Simulation summary

Formula  Symmetry  Case  measured  Method  Remark  net magnetization [μB per atom]
dirubidium chromium tetrachloride  I4/mmm, no. 139  (001)-oriented surface, 7.9 Å slab  -  hybrid DFT (HSE06)  -  0.57
TcClF3  P-421m  -  -  r2SCAN+rVV10  -  0.00
Sr3CaV4O12  Cm, no. 8  -  -  r2SCAN+U  -  0.00
Cr4Co8Sn3Si  R-3m, no. 166  -  -  DFT-PBEsol  -  1.00
Zr2Ti2CrN5  I4mm, no. 107  (110)-oriented surface, 6.6 Å slab  -  DFT (r2SCAN)  not the ground state  0.30
NaCa2IO6  P21/c  -  -  DFT (r2SCAN)  -  0.00
Fe3Pt  Pm-3n, no. 223  up-up-down magnetic order  Fe3Pt (Cu3Au (L1_2) type, ordered, Pm-3m): saturation moment per atom 2.2 μB (extrapolated to 0 K, magnetization)  AM05  -  0.83
AlNi7  P2/m, no. 10  -  -  BEEF-vdW  -  0.36